Simulation summary

MgGa2S4 (I-42m)
functional: r2SCAN meta-GGA
Vzz(Mg): -0.95 ×10²¹ V/m²
asymmetry parameter η of the Mg EFG tensor: 0.00
magnitude of the Mg quadrupole coupling constant: 4.58 MHz
highest Mg NQR frequency: 1.37 MHz
Vzz(Ga): 0.43 ×10²¹ V/m²
asymmetry parameter η of the Ga EFG tensor: 0.00

Y6As2Te3Se (C2/m)
functional: r2SCAN+rVV10
Vzz(As): 0.49 ×10²¹ V/m²
asymmetry parameter η of the As EFG tensor: 0.49
magnitude of the As quadrupole coupling constant: 3.65 MHz
highest As NQR frequency: 1.90 MHz
Vzz(Se): -0.61 ×10²¹ V/m²
asymmetry parameter η of the Se EFG tensor: 0.55